Simulation summary

[r2SCAN+rVV10] Ge34Se66 glass (remark: a learned potential made the glass): ρ = 4.19 g/cm3